DFT results

Crystal; Space group; Functional; Result
NiInO3; P2_1/c; r²SCAN+U; "unit cell volume 203.0 Å³; number of formula units Z 4; volume per atom 10.15 Å³"
fluorite-type NiSi2; -; HSE06; unit cell volume (Z = 4) 156.0 Å³